DFT results

YCo2B2 (I4/mmm, no. 139)
functional: r²SCAN
resistivity rise at 300 K: 0.44 % per K
resistivity at 77 K: 1.1 μΩ cm
resistivity of 8nm wire along best of three axes at 300 K: 22 μΩ cm
current weighted mean free path at 300 K: 12 nm
Drude lifetime at 300 K: 21 fs
electronic thermal conductivity by Wiedemann Franz at 300 K: 58 W/(m K)

NbRh (Pmma, no. 51), (100) surface plane, NbRh-terminated, with NbRh beneath
functional: r²SCAN
surface energy: 2.24 J/m2

RbCoRhCl6 (C2, no. 5)
functional: HSE06
calculated band gap: 3.47 eV

Cu3Sn (P63/mmc, no. 194), +3% biaxial strain in (11-20), no Poisson relaxation
functional: PET-MAD-S 1.6 (machine-learned potential)
lowest optical phonon at the zone centre (negative if imaginary): 71.75 cm⁻¹

skippenite (Bi2Se2Te), at 3 GPa
functional: rev-vdW-DF2
lowest optical phonon at the zone centre (negative if imaginary): 48.51 cm⁻¹
mean lattice thermal conductivity at 300 K: 2.926 W/(m K)
lattice thermal conductivity across the c axis at 300 K: 3.091 W/(m K)
lattice thermal conductivity along the c axis at 300 K: 2.596 W/(m K)
mean lattice thermal conductivity at 300 K with a single isotope of each element: 2.952 W/(m K)
observed: Bi2Se2Te (R-3m): thermal conductivity = 1.45 W/(m K) (n-type), thermal conductivity = 1.45 W/(m K) (n-type, conductivity 8.3e4 S/m), thermal conductivity = 1.45 W/(m K) (total, n-type)

Ca3Mg2Fe(CO3)6 (P-1, no. 2)
functional: r²SCAN
largest atomic moment: 3.43 μB
magnetisation: 0.00 T
lead of parallel spins over the best other order: -3 meV per magnetic atom

C5H4BrCl2CuN (C2/c)
functional: r2SCAN+rVV10
net magnetic moment: 0.00 μB/atom

Ti3Sn (Pm-3m, no. 221)
functional: r²SCAN
elastic constant (C11): 138 GPa
elastic constant (C12): 93.9 GPa
elastic constant (C44): 82.0 GPa